DFT results

trigonal MgCdHgSe3 [P3m1, no. 156] by PET-OMat-S (machine-learned potential) -> unit cell volume 175.0 Å³, number of atoms in the cell 6
trigonal HfCo2P2 [P-3m1, no. 164] by DFT (r2SCAN) -> unit cell volume (Z = 1) 68.37 Å³, volume per atom 13.67 Å³